DFT results

According to HSE06, Ba3AgTaO6 [#167] has a computed VBM–CBM gap of 4.20 eV.